Calculated properties

DFT (r2SCAN) predicts that MgPb4S3Se2 (I4mm, No. 107) has a conventional cell volume (20 atoms) of 527.6 Å³.
DFT (r2SCAN) predicts that Sc2Re3Si (scandium rhenium silicide) (P6_3/mmc, No. 194) has a unit cell volume of 198.7 Å³ and a number of formula units Z of 2.
DFT (r2SCAN) predicts that Al5N2P3 (R3m, No. 160) has a cell volume V (hexagonal axes) of 484.2 Å³, a number of atoms in the cell of 30 and a volume per atom of 16.14 Å³.
HSE06+D3 predicts that BiSbSe4 (P-1, No. 2) has a unit cell volume of 348.3 Å³ and a number of formula units Z of 2.
DFT-PBE gives MgNd10FeSb4 (magnesium neodymium iron antimonide) (I422, No. 97) a volume of the unit cell of 956.5 Å³, a number of atoms in the cell of 32 and a volume per atom of 29.89 Å³.
GFN1-xTB (tight binding) predicts that CoSi2 (I4/mcm) has a unit cell volume (12 atoms) of 156.8 Å³ and a volume per atom of 13.07 Å³.
vdW-DF-cx predicts that CdNbCu4 intermetallic (F-43m, No. 216) has a unit cell volume of 328.2 Å³ and a number of formula units Z of 4.
DFT-PBE predicts that Ge3PbSSeTe2 (Pmm2, No. 25) has a unit cell volume (Z = 1) of 215.2 Å³.
DFT (r2SCAN) predicts that MnFeSi (manganese iron silicide) (P3m1, No. 156) has a unit cell volume (Z = 2) of 63.84 Å³ and a volume per atom of 10.64 Å³.
SevenNet-0 (machine-learned potential) predicts that Y2BiO2 (yttrium bismuth oxide) (I4/mmm, No. 139) has a conventional cell volume of 208.1 Å³, a number of formula units Z of 2 and a volume per atom of 20.81 Å³.
DFT-PBEsol gives Sc2S (scandium sulfide) (P6_3mc, No. 186) a unit cell volume of 120.1 Å³, a number of atoms in the cell of 6 and a volume per atom of 20.01 Å³.
r2SCAN+rVV10 gives ZrAg4As3 (zirconium silver arsenide) (R-3m, No. 166) a unit-cell volume (hexagonal axes, 24 atoms) of 477.4 Å³.
vdW-DF-cx gives Bi12TiO20 (I23) a volume of the conventional unit cell (Z = 2) of 1041 Å³ and a volume per atom of 15.77 Å³.
DFT (r2SCAN) gives NaY5W12O32 (sodium yttrium tungsten oxide) (Pm, No. 6) a unit cell volume of 625.0 Å³ and a number of atoms in the cell of 50.
vdW-DF-cx predicts that I4SeTl6 (P4/mnc, No. 128) has a unit cell volume of 790.5 Å³ and a number of formula units Z of 2.
r2SCAN+rVV10 predicts that Y3Pt2Zn intermetallic (P4/mmm, No. 123) has a volume of the unit cell (Z = 1) of 127.6 Å³.